Simulation summary

CuCoHfS4 (space group No. 74); DFT-HSE06; calculated band gap 1.11 eV
RbLaS2(0001)/CuPN2(100), lattice match 3; r²SCAN+rVV10; work of separation 0.505 J/m²; shortest distance across 2.96 Å; interface dipole -2.81 eV
BaMn3O6 (space group C2/m); r²SCAN+U; magnetic moment 1.10 μB per atom
dithallium selenide (space group No. 164); r²SCAN+rVV10; magnetic moment 0.00 μB per atom
stannite CZSiS, T = 600 K; DFT-r2SCAN; lattice thermal conductivity 3.4 W/(m K); isotopically pure lattice thermal conductivity 3.4 W/(m K); lattice thermal conductivity in 100 nm grains 1.9 W/(m K); lattice thermal diffusivity 1.5 mm²/s; isochoric heat capacity 2.23 MJ/(m³ K); heat capacity weighted anharmonic linewidth percent of frequency 5.3
Rh3IrB3 (space group No. 148); DFT-r2SCAN; field gradient Vzz (Rh) -3.13 ×10²¹ V/m²; field gradient's asymmetry (Rh) 0.77; field gradient Vzz (B) -0.64 ×10²¹ V/m²; quadrupole coupling size (B) 0.625 MHz; highest NQR line (B) 0.331 MHz
1T-zirconium disulphide; r²SCAN+D3(BJ); lowest optical phonon at the zone centre (negative if imaginary) 163.7 cm⁻¹; mean lattice thermal conductivity at 300 K 13.25 W/(m K); lattice thermal conductivity across the c axis at 300 K 18.02 W/(m K); mean lattice thermal conductivity at 300 K with a single isotope of each element 13.47 W/(m K); vs experiment: thermal conductivity = 2.22 W/(m K)
nickel monosilicide(110) surface (space group No. 59), NiSi termination above NiSi; DFT-r2SCAN; surface energy 0.97 J/m²
HfPdAs2 (space group No. 129); DFT-r2SCAN; states at the Fermi level 0.60 per eV per atom
Ra2GaSbS5(010) surface (space group No. 62); r²SCAN+rVV10; surface energy 0.51 J/m²
Ba3Sr3As4P2 (space group P-62m), holes; r²SCAN+SOC (remark: The undoped crystal's own electrons and holes change the coefficient by 10 μV/K or more up to 10¹⁸ per cm³ at 600 K and up to 10¹⁹ at 900 K, and the second set's often at heavier doping and lower temperature too. Those values, of which some even have their sign reversed, hang on the gap, and on giving electrons and holes the same relaxation time. r2SCAN usually makes a gap too narrow. HSE06 gives these bands a gap of 0.87 eV); Seebeck coefficient at 300 K (doping 1e+18 per cm³) 456 μV/K; Seebeck coefficient at 300 K (doping 1e+19 per cm³) 264 μV/K; Seebeck coefficient at 300 K (doping 1e+20 per cm³) 109 μV/K; Seebeck coefficient at 300 K (doping 1e+21 per cm³) 39 μV/K
WRu3Si2 (space group No. 123); DFT-r2SCAN; density of states within about 0.2 eV of the Fermi level 0.332 states/eV per atom; Drude plasma energy (mean over directions) 5.773 eV; Drude plasma energy (in the basal plane) 6.589 eV; Drude plasma energy (along c) 3.627 eV; resistivity times mean free path, ρλ (mean over directions) 10.97 10⁻¹⁶ Ω m²; resistivity times mean free path, ρλ (in the basal plane) 8.466 10⁻¹⁶ Ω m²